formula; space group; case; theory; remark; result
luzonite-type In0.25Ga0.75As; -; n-type carriers; HSE06+SOC; -; "thermopower at 600 K for a doping level of 1e+18 cm⁻³ -230 μV K⁻¹; thermopower at 600 K for a doping level of 1e+19 cm⁻³ -89 μV K⁻¹"
trigonal ordered Cs0.5K1.5CdH4; #164; -; r2SCAN meta-GGA; -; electron effective mass 0.96 m_e
CsHo2Te3; P63/mmc; -; r2SCAN meta-GGA; -; "decomposition energy (negative if stable) 11 meV atom⁻¹; N(EF) 0.27 per eV per atom"
tetragonal Zr5Fe4Ir; #123; -; r2SCAN meta-GGA; -; magnetic moment 0.32 μB/atom
trigonal Cs3F2Br; #164; -; SevenNet-0+D3(BJ) (machine-learned potential); -; "shear modulus (VRH average) 9.08 GPa; Hill-averaged Young's modulus 23.23 GPa; second-order elastic constant C11 30.85 GPa; second-order elastic constant C12 12.34 GPa; second-order elastic constant C13 11.72 GPa; second-order elastic constant C33 25.20 GPa"
hexagonal Hf2ZnN; #194; -; r2SCAN meta-GGA; -; mean imaginary part of the interband dielectric function from 800 to 2500 nm 24
monoclinic ScO2 (scandium dioxide); #12; N_O, 4i site at (0.4, 0, 0.55), in equilibrium with the host's decomposition products; r2SCAN with HSE06 band edges; further charges may be stable; "formation energy E_f of the defect with charge +3 for a Fermi level at the top of the valence band 2.09 eV; formation energy E_f of the defect with charge +1 for a Fermi level at the top of the valence band 2.22 eV; formation energy E_f of the defect with charge 0 for a Fermi level at the top of the valence band 4.20 eV; formation energy E_f of the defect with charge -1 for a Fermi level at the top of the valence band 6.70 eV"
Hf4FeNi; P4/mmm; -; PET-OMat-S (machine-learned potential); -; wavenumber of the lowest-lying optical phonon at the Brillouin zone centre (negative if imaginary) 41.81 cm⁻¹
Cd4SeS3; Pmn21; -; r2SCAN+rVV10; -; "single-axis rms displacement u_rms (Cd, 298 K) 0.141 angstrom; single-axis rms displacement u_rms (Se, 298 K) 0.127 angstrom; single-axis rms displacement u_rms (S, 298 K) 0.124 angstrom"
rhombohedral CsPbSeF; #166; -; r2SCAN+rVV10; -; "Se 4p PDOS per atom integrated over occupied states 4.7; occupied Se 4p band center relative to the valence band maximum -2.02 eV; F 2p PDOS per atom integrated over occupied states 5.8; occupied F 2p band center relative to the valence band maximum -3.88 eV"
triclinic RbCu2ThCl8; #2; -; r2SCAN+U+rVV10; -; "minimum copper–chlorine bond distance d_min 2.24 angstrom; minimum thorium–chlorine bond distance d_min 2.63 angstrom; minimum rubidium–chlorine bond distance d_min 3.36 angstrom"
orthorhombic GeSSe; #24; -; PET-OMAD-S (machine-learned potential); -; "shear modulus (VRH average) 13.29 GPa; Hill-averaged Young's modulus 32.27 GPa; Hill-averaged Poisson ratio 0.214; aggregate compressional wave velocity VP 2.990 km s⁻¹; isotropic aggregate VS 1.803 km s⁻¹; ΘD (elastic) 203.3 K"